Simulation summary

Pu3YK4O12 [I4/mmm, #139]
functional: DFT-HSE06
calculated VBM–CBM gap: 2.1 eV

GaPtPdTi [I-4m2, #119]
functional: DFT-r2SCAN
density of states at the Fermi energy including spin-orbit interaction: 0.33 per eV per atom

Al2Li2S3Se [C2, #5]
functional: DFT-r2SCAN
crystal density: 2.448 g/cm^3
average nearest-neighbour interatomic distance: 2.321 angstrom
cell length a: 11.73 angstrom
b-axis lattice constant: 5.616 angstrom
c lattice constant: 5.678 angstrom
∠(a, c) of the conventional cell: 118.2 degrees

Nb2TaSc3C6 [C2/m, #12]
functional: DFT-r2SCAN
Nb quadrupolar coupling constant CQ (absolute value): 25.2 MHz
Nb NQR frequency ν_NQR (highest line): 4.19 MHz

C13H10ClNO2 [P-1, #2]
functional: r2SCAN+rVV10
minimum carbon–chlorine bond distance d_min: 1.74 angstrom

C6H6N2O3 [P-1, #2]
functional: r2SCAN+rVV10 shifted to the HSE06 gap
long-wavelength index of refraction: 1.72
optical dielectric constant: 2.95
refractive index at a wavelength of 589 nm: 1.76
zero-frequency electronic birefringence Δn(0): 0.441
birefringence at 589 nm: 0.492
Abbe value: 25

Ir2Fe3(11-2) [C2/m, #12]
functional: DFT-r2SCAN
E_vac − EF: 5.1 eV

NbZr2C3 [Pnma, #62]
functional: DFT-r2SCAN
principal component of the electric field gradient at the niobium site: 2.84 ×10²¹ V/m²
EFG asymmetry parameter η at the Nb site: 0.87
Nb quadrupolar coupling constant CQ (absolute value): 22.0 MHz
Nb NQR frequency ν_NQR (highest line): 3.43 MHz